r²SCAN predicts that orthorhombic Cd2O4Rh in Pbam has an average volume per atom of 12.0 Å³ per atom.